Simulation summary

L21 Co$_2$FeSi(110) contact on rhombohedral BiFeO$_3$(11-20); r2SCAN+rVV10 with HSE06 band edges (remark: this method failed a lab check: a barrier's change between two metals on one substrate); n-type SBH: 1.24 eV; p-type SBH: 2.14 eV
La2GaAl3 (Pmm2); r²SCAN; plasma frequency: 3.63 eV; Fermi velocity v$_F$ (rms): 4.98 ×10⁵ m/s; product of resistivity and mean free path: 19.3 ×10⁻¹⁶ Ω m²; minimum unscreened plasma frequency: 3.07 eV; maximum plasma frequency: 3.96 eV; resistivity × MFP along the best axis: 16.2 ×10⁻¹⁶ Ω m²
KSrMoF$_6$ (No. 163); r2SCAN+U; in-plane (ab) electron effective mass: 0.61 m₀; c-axis electron effective mass: 0.58 m₀
FrCrTe2 (R3m); HSE06; computed lowest direct bandgap: 1.52 eV; computed energy gap including spin-orbit interaction: 0.74 eV
B18 K5 Rb1 Si6 (P3m1), (11-20) face; r²SCAN; surface energy σ: 1.76 J m⁻²
β-Al1.25Ga0.75O3/β-Al0.75Ga1.25O3 on β-Al1.25Ga0.75O3(010); a dielectric-dependent hybrid with spin–orbit coupling; CBO (second layer relative to the first layer): -0.563 eV; computed E$_g$(first layer): 6.737 eV; computed E$_g$(second layer): 6.104 eV
LaSnTe (No. 139); r2SCAN+rVV10; centre of gravity of the occupied Sn 5p states with respect to the Fermi energy: -1.95 eV; 5s-projected electron count per Te site in the occupied bands: 1.6; centre of gravity of the occupied Te 5s states with respect to the Fermi energy: -10.64 eV; 5p-projected electron count per Te site in the occupied bands: 4.4; centre of gravity of the occupied Te 5p states with respect to the Fermi energy: -2.34 eV
Ag$_2$SnTe$_2$S (No. 9); the study of doping limits (r2SCAN, against HSE06's band edges); p-type pinning energy relative to the VBM: -0.03 eV
BaBiO$_2$Cl (No. 63), electron transport; HSE06 with spin–orbit coupling; S at carrier concentration 1e+18 cm⁻³ and T = 300 K: -591 μV K⁻¹; S at carrier concentration 1e+19 cm⁻³ and T = 300 K: -394 μV K⁻¹; S at carrier concentration 1e+20 cm⁻³ and T = 300 K: -203 μV K⁻¹; S at carrier concentration 1e+21 cm⁻³ and T = 300 K: -57 μV K⁻¹
Ta$_4$MoCr (No. 123); r²SCAN; unsigned quadrupole coupling constant (QCC) of Cr: 0.763 MHz; highest pure quadrupole resonance frequency of chromium: 0.382 MHz
SnO (No. 31), chlorine dopant on an oxygen site (Cl$_\text{O}$), defect formation energy minimized over growth conditions; r2SCAN+rVV10 with HSE06 band edges (remark: further charges may be stable); ΔH$_f$ (E$_F$ = E$_{VBM}$ + E$_g$/2): 1.05 eV
FeBe12 (I4/mmm); r²SCAN; number of electrons per f.u. not assigned to any atom: 13.72
BaNi$_2$P$_2$ (No. 139); r²SCAN; modulus of rigidity (G): 41 GPa; elastic modulus: 105 GPa
ScCo2 (P63/mmc); r²SCAN; optical absorption per unit volume of a small spherical particle in water between 400 and 700 nm: 14 μm²/μm³; optical absorption per unit volume of a small spherical particle in water between 700 and 1350 nm: 4.1 μm²/μm³
ZnSe$_2$O$_5$ (No. 60); r²SCAN; bulk modulus divided by modulus of rigidity: 2.25; longitudinal sound velocity: 4.87 km s⁻¹; shear wave velocity: 2.57 km s⁻¹; average sound velocity: 2.87 km s⁻¹; Debye temp.: 360 K; minimum lattice thermal conductivity: 0.99 W m⁻¹ K⁻¹
WMoS$_4$ (No. 35), electron transport; HSE06 with spin–orbit coupling; S at carrier concentration 1e+18 cm⁻³ and T = 900 K: -742 μV K⁻¹; S at carrier concentration 1e+19 cm⁻³ and T = 900 K: -544 μV K⁻¹; S at carrier concentration 1e+20 cm⁻³ and T = 900 K: -347 μV K⁻¹; S at carrier concentration 1e+21 cm⁻³ and T = 900 K: -163 μV K⁻¹
MgRuBi (No. 129); r²SCAN; 4d-projected electron count per Ru site in the occupied bands: 7.8; centre of gravity of the occupied Ru 4d states with respect to the Fermi energy: -2.08 eV; 6s-projected electron count per Bi site in the occupied bands: 1.8; centre of gravity of the occupied Bi 6s states with respect to the Fermi energy: -11.64 eV; 6p-projected electron count per Bi site in the occupied bands: 3.7; centre of gravity of the occupied Bi 6p states with respect to the Fermi energy: -3.58 eV
ZnHfN2 (P3m1); r²SCAN; highest polar LO phonon frequency: 751 cm⁻¹
cubic Ir(100) deposited on cubic AlSb(100); r2SCAN+rVV10 (remark: this method failed a lab check: work of separation); W$_{sep}$: 4.16 J m⁻²
Cu2Ga2S3Se (R3m); r2SCAN+D3(BJ); formation energy from the elements: -0.39 eV atom⁻¹
(SiO$_2$)$_{0.68}$(CaO)$_{0.32}$ glass; r2SCAN+rVV10 (remark: a learned potential made the glass); volumetric mass density: 2.62 g/cm3
MnTiF$_6$ (No. 225), -1.5% (111) biaxial strain, out-of-plane dimension fixed; PET-OMat-S (machine-learned potential); strain-induced change in total energy: 3.447 meV/atom; mean biaxial stress (tension positive): -2.430 GPa
BaAu$_6$Al$_4$ (No. 1); r²SCAN; Ba 5d PDOS at E$_F$ (states/eV/Ba atom): 0.36; Au 5d PDOS at E$_F$ (states/eV/Au atom): 0.058; Al 3p PDOS at E$_F$ (states/eV/Al atom): 0.33
CsOsBr$_6$ (No. 166), under 1 GPa; HSE06; computed band gap: 1.09 eV
K$_2$WO$_4$ (No. 12); r2SCAN0; computed band gap: 7.33 eV
AlCr$_3$VS$_8$ (No. 160), at 600 kelvin; r²SCAN; κ$_L$: 3.9 W m⁻¹ K⁻¹; κ$_{lat}$ without phonon-isotope scattering: 3.9 W m⁻¹ K⁻¹; lattice thermal conductivity at a grain size of 100 nm: 2.6 W m⁻¹ K⁻¹; phonon thermal diffusivity: 1.8 mm²/s; volumetric specific heat at constant volume: 2.19 MJ/(m³ K); specific-heat-weighted anharmonic phonon linewidth in percent of frequency: 2.0
Rb$_2$VF$_2$Cl$_4$(110) (No. 12), d$_{slab}$ = 16.8 Å; HSE06; avg. NN distance r$_{NN}$: 2.337 Å; film thickness t from the outermost nuclear positions: 14.69 Å; closest atom–atom distance: 1.766 Å
TaTi$_4$C$_5$(001) (No. 87), d$_{slab}$ = 4.3 Å; PBEsol; surface energy σ: 2.09 J m⁻²
Co$_2$RhNi$_3$Sc$_6$ (No. 71); r²SCAN; lowest zone-center optical phonon frequency (negative if imaginary): 99.97 cm⁻¹
La2 Mg1 Sc1 (Pmm2); HSE06; lowest zone-center optical phonon frequency (negative if imaginary): 18.22 cm⁻¹
Ba$_3$Co$_2$O$_8$ (No. 166); r2SCAN+U; cobalt electric field gradient (V$_{zz}$): 3.44 ×10²¹ V/m²; η of the EFG at Co: 0.00; unsigned quadrupole coupling constant (QCC) of Co: 34.9 MHz; highest pure quadrupole resonance frequency of cobalt: 7.48 MHz
ZnAgSb (No. 129); PET-OMat-S (machine-learned potential); elastic stiffness constant C$_{11}$: 78.85 GPa; elastic stiffness constant C$_{12}$: 33.46 GPa; elastic stiffness constant C$_{13}$: 62.73 GPa; elastic stiffness constant C$_{33}$: 85.27 GPa; elastic stiffness constant C$_{44}$: -2.15 GPa